Simulation summary

| Crystal | Symmetry | Method | Remark | Result |
|---|---|---|---|---|
| Mn-Fe-Ga compound MnFeGa | I4mm | PBEsol | - | unit cell volume (6 atoms) 71.61 Å³ |
| Hf3 Se6 Ta1 Te2 | P2/m | rev-vdW-DF2 | - | unit cell volume 309.0 Å³; number of formula units Z 1 |
| Li2O | Fm-3m | SevenNet-l3i5 (machine-learned potential) | - | unit cell volume (12 atoms) 100.7 Å³ |
| Be2 Se1 Te1 | Cmmm | GFN1-xTB (tight binding) | - | unit cell volume (16 atoms) 323.6 Å³ |
| Sc-Au-Zn compound ScAu8Zn4 | I4/mmm | r2SCAN | - | unit cell volume (26 atoms) 447.7 Å³ |
| Nb1 S1 Se1 | R3m | optB88-vdW | - | unit cell volume (hexagonal axes) 192.3 Å³; number of atoms in the cell 9; volume per atom 21.37 Å³ |
| Nb-Cr compound Nb2Cr | I4/mmm | r2SCAN | - | unit cell volume (6 atoms) 95.40 Å³; volume per atom 15.90 Å³ |
| C1 Ge1 Si2 | Fmm2 | r2SCAN | - | unit cell volume 261.7 Å³; number of atoms in the cell 16 |
| rubidium ytterbium bromide RbYbBr3 | Pm-3m | MACE-MPA-0 (machine-learned potential) | - | unit cell volume 186.8 Å³; number of atoms in the cell 5 |
| stannite Cu2HgSnSe4 | I-42m | r2SCAN | - | unit cell volume 394.9 Å³; number of atoms in the cell 16; volume per atom 24.68 Å³ |
| CsTa12Ge3C6Cl6 | P-62m | r2SCAN | - | unit cell volume 488.9 Å³; number of formula units Z 1 |
| zirconium niobium tungsten nitride Zr3Nb2WN6 | Cmmm | PBEsol | - | unit cell volume (24 atoms) 264.1 Å³; volume per atom 11.00 Å³ |
| lithium manganese oxide Li14Mn2O9 | P-3 | r2SCAN | - | unit cell volume 232.0 Å³; number of formula units Z 1 |
| Cl1 Mn2 P1 | R-3m | PET-OMat-S (machine-learned potential) | doubtful: it relaxed to a cell whose proportions differ from the given one's by over 8% | unit cell volume (hexagonal axes) 202.4 Å³; number of atoms in the cell 12; volume per atom 16.86 Å³ |
| aluminum indium antimonide Al3InSb4 | P-43m | r2SCAN | - | unit cell volume 246.8 Å³; number of formula units Z 1 |
| palladium phosphide Pd4P | I422 | r2SCAN | - | unit cell volume 149.9 Å³; number of formula units Z 2; volume per atom 14.99 Å³ |